{"compound": "Al3In5", "space_group": "Amm2", "method": "DFT-PBEsol", "remark": "doubtful: the cell and its end members may not have kept one structure", "ΔE_mix vs. P63/mmc Al and P63/mmc In [meV atom⁻¹]": 136.3}